Computed values

With r²SCAN+rVV10, we obtain for MgSe (space group F-43m) a cell volume V (40 atoms) of 1364 Å³.